DFT results

At the DFT-HSE06 level, PbCuScS3 (P21/m) shows a calculated smallest direct gap of 1.98 eV.